DFT results

| compound | symmetry | case | method | remark | substitution energy [eV] |
|---|---|---|---|---|---|
| monoclinic ordered Hf0.5Zr0.5SnS4 | C2/m | Br dopant on a S site (Br_S) (next to 1 Hf, 1 Sn and 1 Zr), 1 of 32 replaced | HSE06 | - | -0.42 |
| tetragonal HfRhPtAl | I-4m2 | Ga dopant on an Al site (Ga_Al), 1 of 8 replaced | BLYP | doubtful: it includes the strain energy of another functional's geometry | 0.71 |
| monoclinic TiTa2C2 | C2/c | N dopant on a C site (N_C), 1 of 12 replaced | BEEF-vdW | doubtful: it includes the strain energy of another functional's geometry | -1.05 |
| kesterite Cu2ZnGeTe4 | - | Hf dopant on a Cu site (Hf_Cu) (site 2 of 2), 1 of 8 replaced | LDA | doubtful: it includes the strain energy of another functional's geometry | 0.51 |
| In5AlAs3Sb3 | Pm | Zn substituting for In (site 4 of 5), 1 in 10 | r²SCAN+rVV10 | - | 0.53 |
| monoclinic SrSn4 | C2/c | Pb dopant on a Sn site (Pb_Sn) (11-fold site), 1 of 24 replaced | PET-OMat-S (machine-learned potential) | - | 0.08 |
| SrRuIrSi2 | I-4m2 | Mo substituting for Ru, 1 in 5 | HSE06 | - | 1.92 |
| tetragonal Pt9AlSn2 | P4/mmm | Zn dopant on a Pt site (Zn_Pt) (site 3 of 4), 1 of 36 replaced | MACE-MPA-0 (machine-learned potential) | - | 0.16 |
| triclinic Ga2NP | P1 | S dopant on a P site (S_P) (site 2 of 2), 1 of 8 replaced | HSE06 | doubtful: it includes the strain energy of another functional's geometry | 0.28 |
| monoclinic CaYAgS3 | C2/m | Bi dopant on a S site (Bi_S) (next to 4 Ag and 2 Y), 1 of 18 replaced | r²SCAN+rVV10 | doubtful: it includes the strain energy of another functional's geometry | 2.97 |
| trigonal ordered Hf0.5Ti0.5SeTe | P3m1 | Sb dopant on a Te site (Sb_Te) (site 1 of 4), 1 of 12 replaced | optB88-vdW | doubtful: it includes the strain energy of another functional's geometry | 1.23 |
| cubic La6In2CO | Fm-3m | Si dopant on a C site (Si_C), 1 of 4 replaced | PET-OMAD-S (machine-learned potential) | - | 0.84 |
| gamma-Sr2GeSe4 | - | Bi dopant on a Se site (Bi_Se) (3-fold site), 1 of 16 replaced | vdW-DF2 | doubtful: it includes the strain energy of another functional's geometry | 2.29 |
| WSnO4 | P213 | Al substituting for Sn, 1 in 4 | r2SCAN | - | -0.85 |
| tetragonal BaNb4O6 | P4/mmm | H dopant on an O site (H_O) (6-fold site), 1 of 24 replaced | BEEF-vdW | - | 4.16 |
| trigonal WSnS4 | P-3m1 | Se dopant on a S site (Se_S) (site 3 of 4), 1 of 24 replaced | HSE06+D3(BJ) | doubtful: it includes the strain energy of another functional's geometry | 0.33 |
| Sc3Zn2In | P4/mmm | Ti substituting for Sc (8-fold site), 1 in 12 | PET-OMat-S (machine-learned potential) | - | 0.59 |
| CsK2Sb | Fm-3m | Ra substituting for Cs, 1 in 8 | PBEsol | doubtful | 0.70 |
| orthorhombic NbIr | Pmma | Ta dopant on a Nb site (Ta_Nb) (site 1 of 2), 1 of 12 replaced | LDA | doubtful: it includes the strain energy of another functional's geometry | -0.12 |
| rock-salt MgSe | Fm-3m | Ca substituting for Mg, 1 in 27 | PBEsol | - | -1.39 |
| rhombohedral ordered Hf0.5Ti0.5N | R-3m | Se dopant on a N site (Se_N), 1 of 14 replaced | HSE06 | - | 4.33 |
| InVO4-V | - | Hf dopant on an In site (Hf_In), 1 of 4 replaced | TM | doubtful: it includes the strain energy of another functional's geometry | -5.30 |
| Sr6RhGa2 | P31m | In substituting for Ga, 1 in 6 | r²SCAN+SOC | - | -0.35 |
| tetragonal ordered AgAl0.5Ga0.5Te2 | I-4 | Ge dopant on an Al site (Ge_Al), 1 of 4 replaced | LAK | doubtful: it includes the strain energy of another functional's geometry | 1.76 |